Formula, Symmetry, Theory, Bulk modulus [GPa]
InB2P2As, "P3m1, no. 156", PBEsol, 95